Calculated properties

r2SCANh run on ZrPdSn (space group P63/mmc) finished: formation energy from the elements = -0.75 eV atom⁻¹